DFT results

r²SCAN+rVV10 predicts that the potassium gallium plutonium chloride KGaPu2Cl8 (P2/m) has a net magnetic moment of 0.83 μB/atom. HSE06+D3 predicts that SrAs2F12 (P-4m2) has a net magnetic moment of 0.00 μB/atom. r²SCAN gives intermetallic CaIr3 (P63/mmc) a net magnetic moment of 0.00 μB/atom. r²SCAN predicts that the scandium zirconium nitride Sc2Zr7N10 (P63/mmc) has a net magnetic moment of 0.00 μB/atom.